Cs2NbCl2F4 [C2/m]
functional: r2SCAN+rVV10 shifted to the HSE06 gap
long-wavelength refractive index: 1.64
optical dielectric constant: 2.68
real part of the complex refractive index at 589 nm: 1.68
long-wavelength birefringence: 0.109
optical anisotropy Δn (589 nm): 0.167
direct optical absorption onset E_onset at 1 μm⁻¹: 2.22 eV